Computed values

According to PBE0@PBE, orthorhombic ordered Ga₀.₂Al₀.₈P [Imm2] has a calculated bandgap of 2.86 eV.
At the r²SCAN level, tetragonal CoCuBe₂ [P4/mmm] shows a calculated bandgap of 0.00 eV.
According to BLYP, cristobalite-type BPO4 [I-4] has a calculated bandgap of 7.28 eV.
At the r²SCAN level, trigonal Na₆SnAs [P321] shows a calculated bandgap of 0.00 eV.